Computed values

We ran DFT (r2SCAN) on AlCuAgTa [P4mm] and found that its conventional cell volume is 60.70 Å³ and its number of atoms in the cell is 4. When L21 Pd2MnGe is calculated with CHGNet 0.3.0 (machine-learned potential), the unit cell volume (Z = 4) is 243.4 Å³.